Simulation summary

Calculations on Ca3MgO4 [Cmmm] with r2SCAN yield an isochoric heat capacity (50 K) of 12.8 J/(mol K), an isochoric heat capacity (100 K) of 62.4 J/(mol K), an isochoric heat capacity (200 K) of 134.4 J/(mol K), an isochoric heat capacity (298 K) of 164.8 J/(mol K), an isochoric heat capacity (600 K) of 189.6 J/(mol K) and an isochoric heat capacity (1000 K) of 196.0 J/(mol K).
With a learned potential, harmonic, at constant volume, without any electrons' part, on a structure that the potential relaxed and DFT didn't, we obtain for CsPbBr2Cl [Cmcm] (element: Cl) a harmonic heat capacity at 298 K by a learned potential of 123.0 J/(mol K).
With r2SCAN, we obtain for zirconium copper silicide (ZrCuSi) [Pnma, #62] an energy above hull of 0.0 meV/atom, a cohesive energy of 5.46 eV/atom, a states at Fermi level of 0.39 per eV per atom, an unenhanced Sommerfeld coefficient of 2.76 mJ/(mol K²) and a density of 6.56 g/cm³.
With r2SCAN, we obtain for Au4ZnIn [P21/m] an energy above hull of 51 meV/atom, a cohesive energy of 3.07 eV/atom, a states at Fermi level of 0.32 per eV per atom, an unenhanced Sommerfeld coefficient of 4.56 mJ/(mol K²), a density of 14.91 g/cm³ and a formation energy with spin-orbit coupling of -0.142 eV/atom.
With PBEsol+DMFT, we obtain for intermetallic Pt3Pd [I4/mmm, #139] (biaxial ε_∥ = -1.5%, (001) plane) an electronic heat capacity coefficient γ of 18.208 mJ/(mol K²).
Calculations on titanium sulfide (Ti2S) [P63/mmc, #194] with PBEsol+DMFT yield an electronic heat capacity coefficient γ of 5.415 mJ/(mol K²).
Calculations on amorphous Fe–P (84 at.% Fe and 16 at.% P) with r2SCAN (remark: a learned potential made the glass) yield a vibrational entropy at 300 K of 3.37 k_B per atom and a zero-point energy of 40.1 meV/atom.
With r2SCAN, we obtain for intermetallic SrAl [Cmcm, #63] an energy above hull of 43 meV/atom, a cohesive energy of 2.91 eV/atom, a states at Fermi level of 0.77 per eV per atom, an unenhanced Sommerfeld coefficient of 3.64 mJ/(mol K²) and a density of 2.81 g/cm³. Experimentally, SrAl (phase not stated) has a density of 2.782 g/cm³ (X-ray density).
With r2SCAN, we obtain for Ba2PdAg3Sn4 [P-4m2] an energy above hull of 38 meV/atom, a cohesive energy of 3.46 eV/atom, a states at Fermi level of 0.50 per eV per atom, an unenhanced Sommerfeld coefficient of 11.7 mJ/(mol K²), a density of 7.44 g/cm³ and a formation energy with spin-orbit coupling of -0.478 eV/atom.
With r2SCAN, we obtain for intermetallic Sc2RhPtGa4 [Amm2, #38] an energy above hull of 18 meV/atom, a cohesive energy of 4.70 eV/atom, a states at Fermi level of 0.50 per eV per atom, an unenhanced Sommerfeld coefficient of 9.44 mJ/(mol K²), a density of 8.29 g/cm³ and a formation energy with spin-orbit coupling of -0.878 eV/atom.
Calculations on intermetallic TiSn2 [Fddd, #70] with r2SCAN yield an energy above hull of 42 meV/atom, a cohesive energy of 3.95 eV/atom, a states at Fermi level of 0.67 per eV per atom, an unenhanced Sommerfeld coefficient of 4.77 mJ/(mol K²), a density of 7.04 g/cm³ and a formation energy with spin-orbit coupling of -0.209 eV/atom.
Calculations on intermetallic Ca6Ag5Sn [Immm, #71] with r2SCAN yield an energy above hull of 44 meV/atom, a cohesive energy of 2.88 eV/atom, a states at Fermi level of 0.54 per eV per atom, an unenhanced Sommerfeld coefficient of 15.2 mJ/(mol K²), a density of 4.86 g/cm³ and a formation energy with spin-orbit coupling of -0.371 eV/atom.
With r²SCAN+rVV10, we obtain for CaGaBi2 [P4/mmm] an energy above hull of 105 meV/atom, a cohesive energy of 2.98 eV/atom, a states at Fermi level of 0.36 per eV per atom, an unenhanced Sommerfeld coefficient of 3.36 mJ/(mol K²), a density of 8.03 g/cm³ and a formation energy with spin-orbit coupling of -0.390 eV/atom.
With r2SCAN, we obtain for intermetallic SrCaZnAl [F-43m, #216] an energy above hull of 103 meV/atom, a cohesive energy of 2.40 eV/atom, a states at Fermi level of 0.61 per eV per atom, an unenhanced Sommerfeld coefficient of 5.76 mJ/(mol K²) and a density of 3.28 g/cm³.
With r2SCAN, we obtain for intermetallic CoGa [P21, #4] an energy above hull of 84 meV/atom, a cohesive energy of 3.89 eV/atom, a states at Fermi level of 0.55 per eV per atom, an unenhanced Sommerfeld coefficient of 2.60 mJ/(mol K²) and a density of 8.65 g/cm³.
Calculations on aluminum molybdenum oxide (Al2MoO5) [P21/c, #14] with PET-MAD, harmonic, on a structure that the potential relaxed and DFT didn't yield a ratio of the lowest phonon gap's upper edge to its lower (1 if there is no gap) by a learned potential of 1, a zero-point energy by a learned potential of 81.5 meV per atom and a vibrational entropy at 298 K by a learned potential of 104.8 J/(mol K).
Calculations on intermetallic Ru3CoNi4 [P4/mmm, #123] with PBEsol+DMFT yield an electronic heat capacity coefficient γ of 60.344 mJ/(mol K²).
With PBEsol+DMFT, we obtain for intermetallic Y3CoZn2 [P4/mmm, #123] an electronic heat capacity coefficient γ of 23.454 mJ/(mol K²).
Calculations on tungsten [Im-3m, #229] with Eliashberg theory (on r²SCAN's linear response, with PBEsol's spin-orbit correction) yield a Sommerfeld coefficient γ in r2SCAN, with any correction for spin-orbit coupling of 0.89 mJ/(mol K²), a superconducting temperature by anisotropic Eliashberg theory in r2SCAN, with any correction for spin-orbit coupling of 0.0 K, an electron-phonon coupling λ of 0.21, a superconducting temperature by isotropic Eliashberg theory of 0.0 K, a product of λ and the phonons' mean square energy in r2SCAN, with any correction for spin-orbit coupling of 86 meV² and a logarithmic mean energy of the phonons that couple in r2SCAN, with any correction for spin-orbit coupling of 19.2 meV. Experiment gives it a Sommerfeld coefficient of 0.9 mJ/(mol K²) (bcc), an electron–phonon coupling constant of 0.25 (bcc) and a superconducting temperature of 0.015 K (approximate value).
With r²SCAN+rVV10, we obtain for MnNiSTe [R3m, #160] an energy above hull of 126 meV/atom, a cohesive energy of 4.02 eV/atom, a states at Fermi level of 0.41 per eV per atom, an unenhanced Sommerfeld coefficient of 3.88 mJ/(mol K²), a density of 5.52 g/cm³ and a formation energy with spin-orbit coupling of -0.527 eV/atom.
Calculations on SSeTi [P21/m, #11] with r²SCAN+rVV10 yield an energy above hull of 1 meV/atom, a cohesive energy of 4.97 eV/atom, a states at Fermi level of 0.08 per eV per atom, an unenhanced Sommerfeld coefficient of 0.57 mJ/(mol K²) and a density of 4.22 g/cm³.
With r²SCAN+rVV10, we obtain for gadolinium cobalt antimonide (Gd5CoSb2) [Pnma, #62] an energy above hull of 0.0 meV/atom, a cohesive energy of 4.81 eV/atom, a states at Fermi level of 0.51 per eV per atom, an unenhanced Sommerfeld coefficient of 9.52 mJ/(mol K²), a density of 8.39 g/cm³ and a formation energy with spin-orbit coupling of -0.806 eV/atom.
Calculations on CaZn2As2 [P-3m1] with PET-OMAD-S (machine-learned potential) yield an entropy at 298.15 K of 179.70 J/(mol K).
Calculations on intermetallic La2AgAl2 [C2/m, #12] with r2SCAN yield an energy above hull of 45 meV/atom, a cohesive energy of 3.99 eV/atom, a states at Fermi level of 0.56 per eV per atom, an unenhanced Sommerfeld coefficient of 6.55 mJ/(mol K²) and a density of 5.79 g/cm³.
Calculations on BaRh3Ni2 [P6/mmm] with PBEsol+DMFT yield an electronic heat capacity coefficient γ of 26.718 mJ/(mol K²).
With r²SCAN+rVV10, harmonic, we obtain for cadmium gallium tin phosphide (CdGa2SnP4) [I-4, #82] a ratio of the lowest phonon gap's upper edge to its lower (1 if there is no gap) by r2SCAN of 1.39, a zero-point energy by r2SCAN of 42.1 meV per atom and a vibrational entropy at 298 K by r2SCAN of 232.0 J/(mol K).
With r²SCAN+rVV10, we obtain for La6SbTe5 [C2/m] an energy above hull of 0.0 meV/atom, a cohesive energy of 5.20 eV/atom, a states at Fermi level of 0.61 per eV per atom, an unenhanced Sommerfeld coefficient of 17.2 mJ/(mol K²), a density of 6.50 g/cm³ and a formation energy with spin-orbit coupling of -1.803 eV/atom.
Calculations on AsTe3Ti3 [P63/m, #176] with r²SCAN+rVV10 yield an energy above hull of 1 meV/atom, a cohesive energy of 4.55 eV/atom, a states at Fermi level of 0.41 per eV per atom, an unenhanced Sommerfeld coefficient of 6.72 mJ/(mol K²), a density of 5.73 g/cm³ and a formation energy with spin-orbit coupling of -0.924 eV/atom.
Calculations on As2BiLa4P [P2/m, #10] with r²SCAN+rVV10 yield an energy above hull of 47 meV/atom, a cohesive energy of 5.29 eV/atom, a states at Fermi level of 0.04 per eV per atom, an unenhanced Sommerfeld coefficient of 0.80 mJ/(mol K²), a density of 6.40 g/cm³ and a formation energy with spin-orbit coupling of -1.654 eV/atom.
With r²SCAN+rVV10, we obtain for cobalt niobium telluride (CoNbTe2) [Cmce, #64] an energy above hull of 78 meV/atom, a cohesive energy of 4.57 eV/atom, a states at Fermi level of 0.54 per eV per atom, an unenhanced Sommerfeld coefficient of 5.12 mJ/(mol K²), a density of 7.44 g/cm³ and a formation energy with spin-orbit coupling of -0.366 eV/atom.
Calculations on lanthanum iron iridium phosphide (La2FeIr4P3) [P-4m2, #115] with r2SCAN yield an energy above hull of 49 meV/atom, a cohesive energy of 6.10 eV/atom, a states at Fermi level of 0.31 per eV per atom, an unenhanced Sommerfeld coefficient of 7.3 mJ/(mol K²), a density of 11.65 g/cm³ and a formation energy with spin-orbit coupling of -0.972 eV/atom.
Calculations on aluminium vanadate (AlVO4) [I-4, #82] with r2SCAN yield an isochoric heat capacity (50 K) of 21.6 J/(mol K), an isochoric heat capacity (100 K) of 45.6 J/(mol K), an isochoric heat capacity (200 K) of 81.0 J/(mol K), an isochoric heat capacity (298 K) of 102.0 J/(mol K), an isochoric heat capacity (600 K) of 131.4 J/(mol K) and an isochoric heat capacity (1000 K) of 142.2 J/(mol K).